First-principles data

[r²SCAN+rVV10] monoclinic C₁₂H₁₁N₃O₅ (space group P2₁): hydrostatic pressure coefficient of the energy gap = -107 meV/GPa, calculated derivative of the band gap with respect to ln V = 1.49 eV, calculated derivative of the smallest direct gap with respect to ln V = 1.40 eV, bulk modulus = 14.0 GPa
[r²SCAN+D3(BJ)] monoclinic PtS₄Se₂Ti₂ (space group C2/m), using the Sn₂PtS₄Se₂ cell parameters: calculated smallest valence-to-conduction band gap at the same k-point = 0.422 eV
[r²SCAN] cubic cobalt hafnium germanide Co₂HfGe (space group Fm3̄m): Bader volume averaged over Co sites = 12.9 Å³, Bader volume averaged over Hf sites = 12.4 Å³, Bader volume averaged over Ge sites = 15.6 Å³
[r²SCAN] tetragonal lanthanum ruthenium iridium silicide LaRuIrSi₂ (space group P4/nmm): crystallographic density D_x = 9.20 g/cm³, atomisation energy per atom = 6.32 eV/atom, electronic density of states at the Fermi level N(E_F) = 0.517 per eV per atom
[HSE06] hexagonal strontium tantalum oxide Sr₄Ta₂O₉ (space group P6₃/m), Ti_{Ta}: transition level (-/+) above E_v = 1.40 eV, transition level (-/+) below E_c = 4.49 eV, double acceptor level (2-/-) above E_v = 5.22 eV, double acceptor level (2-/-) below E_c = 0.67 eV
[PBEsol] orthorhombic HLiO₃Y₂ (space group Immm): crystallographic density D_x = 5.475 g/cm³, average nearest-neighbor distance = 1.979 Å, cell length a = 3.320 Å, b lattice parameter = 3.552 Å, c = 12.03 Å, average distance from the Y site to its 9 nearest neighbors = 2.406 Å
[r²SCAN] Mg2Pt5In (space group Pbam): In quadrupolar coupling magnitude = 109 MHz, position of the highest-frequency peak in the indium NQR spectrum = 16.8 MHz
[r²SCAN] orthorhombic scandium palladium carbide Sc₃PdC (space group Imma): V_zz(Pd) = 6.11 ×10²¹ V/m², Pd quadrupolar asymmetry parameter η_Q = 0.95, Pd quadrupolar coupling magnitude = 97.6 MHz, position of the highest-frequency peak in the palladium NQR spectrum = 26.0 MHz, V_zz(C) = 0.09 ×10²¹ V/m², C quadrupolar asymmetry parameter η_Q = 0.80
[r²SCAN with HSE06 band edges] CaGeO₃ garnet, Cr_{Ge}, Wyck. 4a, frac. coords. 0 0.25 0.12 (remark: further charges may be stable): ZPL position for electron capture by a center of charge +2 = 2.76 eV, d_FC (electron capture, initial charge state +2) = 1.03 eV, average phonon energy for electron capture in charge state +2 = 88 meV, Huang–Rhys factor (lower bound) for electron capture in the +2 charge state = 11.7, classical CC-diagram barrier to nonradiative electron trapping by a defect of charge +2 = 0.73 eV, emission maximum assuming radiative electron capture by a center of charge +2 = 1.73 eV
[r²SCAN] FrAm(SeO4)2 (space group P-1): formation enthalpy = -1.53 eV/atom
[r²SCAN, of the electrons alone, at long wavelengths] Cr2Ta2O11 (space group R-3m): refractive index anisotropy (Δn) = 0.233, refractive index n = 2.130
[r²SCAN] orthorhombic strontium iridium boride Sr₂Ir₅B₄ (space group Fmmm): Sr 4d contribution to N(E_F) in states per eV per Sr atom = 0.18, Ir 5d contribution to N(E_F) in states per eV per Ir atom = 0.39, B 2p contribution to N(E_F) in states per eV per B atom = 0.32
[r²SCAN+rVV10] rhombohedral potassium calcium mercury chloride K₂CaHgCl₆ (space group R3): d_NN(Hg–Cl) = 2.64 Å, d_NN(Ca–Cl) = 2.69 Å, d_NN(K–Cl) = 3.08 Å
[r²SCAN+rVV10] monoclinic zirconium tungsten molybdenum oxide ZrWMoO₇ (space group Cm) (remark: the magnetic order is undecided): maximum on-site magnetic moment = 0.58 μB, magnetization = 0.05 T, magnitude of the spin polarisation of the Fermi-level density of states = 20 %, energy advantage of parallel spin alignment over the best alternative arrangement = -4 meV per magnetic atom
[HSE06] orthorhombic intermetallic WRh₃Al₄ (space group Pmmm): density of states N(E) averaged over approximately E_F ± 0.2 eV = 0.266 states/eV per atom, G_Hill = 118.1 GPa, aggregate Young's modulus Y (VRH) = 298.6 GPa, ν_VRH = 0.265, polycrystalline longitudinal sound velocity = 6.344 km/s, S-wave velocity of the polycrystalline material = 3.590 km/s
[r²SCAN+rVV10] a-InS (atomic ratio In:S = 15:85) (remark: a learned potential made the glass): dens. = 2.806 g/cm³, mean coordination number ⟨r⟩ = 2.621, avg. bond length = 2.329 Å, formation energy E_f = -0.144 eV/atom
[r²SCAN+rVV10] monoclinic CmS₂Br₂ (space group C2/m): distance between nearest sulfur atoms = 1.99 Å, nearest-neighbour distance d(Cm–Br) = 2.83 Å
[r²SCAN] BaZn2As2 (space group P-3m1): number of electrons in occupied 5p states per Ba atom = 6.0, centre of gravity of the occupied Ba 5p states with respect to the top of the valence band = -13.59 eV, number of electrons in occupied 3d states per Zn atom = 10, centre of gravity of the occupied Zn 3d states with respect to the top of the valence band = -7.19 eV, number of electrons in occupied 4s states per As atom = 1.8, centre of gravity of the occupied As 4s states with respect to the top of the valence band = -10.64 eV
[r²SCAN+rVV10] A15 Cr₃Ir: formation enthalpy = -0.03 eV/atom
[r²SCAN+rVV10] rhombohedral potassium yttrium telluride KYTe₂ (space group R3̄m): G = 20.4 GPa, modulus of elasticity = 50.6 GPa, Poisson coefficient = 0.24, crystallographic density D_x = 4.55 g/cm³, bulk modulus = 32.1 GPa, elastic anisotropy index Aᵁ = 0.84
[r²SCAN+rVV10] tetragonal copper molybdenum telluride Cu₂MoTe₄ (space group I4̄2m): bulk-to-shear modulus ratio = 1.50, longitudinal elastic wave velocity (v_l) = 2.84 km/s, shear wave velocity = 1.68 km/s, mean sound speed = 1.87 km/s, Θ_D = 184 K, amorphous limit of the lattice thermal conductivity = 0.38 W/m-K
[r²SCAN] monoclinic F₂O₄SeSr₂ (space group C2/c): bulk-to-shear modulus ratio = 3.19, longitudinal elastic wave velocity (v_l) = 4.65 km/s, shear wave velocity = 2.19 km/s, mean sound speed = 2.46 km/s, Θ_D = 301 K, amorphous limit of the lattice thermal conductivity = 0.84 W/m-K
[TM] L12 TaIr3 (space group Pm-3m), W substituting for Ta, 1 in 8: density of states N(E) averaged over approximately E_F ± 0.4 eV = 0.367 states/eV per atom
[r²SCAN+rVV10 with HSE06 band edges] orthorhombic CsS₄SiSm (space group P2₁2₁2₁), V_{S}, Wyck. 4a, frac. coords. 0.11 0.25 0.85: number of unpaired electrons per defect of charge +2 = 0.00, number of unpaired electrons per defect of charge +1 = 1, number of unpaired electrons per defect of charge 0 = 0.00
[r²SCAN+rVV10 with HSE06 band edges] P-3m1 Hf2N2S(0001) on R-3m Bi2Se3(0001): barrier height for holes going from the film to the substrate = -0.15 eV
[PET-MAD-S 1.6 (machine-learned potential)] orthorhombic CHfNNb (space group Pmma): formation enthalpy = -1.18 eV/atom
[PBEsol] NiAl3 (space group Pnma), (001) surface, 7.2 Å film: work function φ = 4.15 eV
[r²SCAN] SrMgCu (space group P-62m): bulk elastic modulus = 35 GPa
[HSE06] orthorhombic barium calcium bismuth oxide BaCa₄Bi₂O₂ (space group Pmm2): highest zone-center phonon frequency of the computed cell = 433.6 cm^-1
[r²SCAN] cubic intermetallic PrPdBi(100) (space group F4̄3m): surface energy = 0.93 J/m^2
[r²SCAN] Sc5Ni2Pt (space group I4/mcm): Sc 3d contribution to N(E_F) in states per eV per Sc atom = 1.24, Ni 3d contribution to N(E_F) in states per eV per Ni atom = 0.43, Pt 5d contribution to N(E_F) in states per eV per Pt atom = 0.16
[r²SCAN with HSE06 band edges] tetragonal Al₂GeN₄Zn (space group I4̄2m), In_{Zn}: donor level (0/+) above E_v = 4.18 eV, donor level (0/+) below E_c = 0.05 eV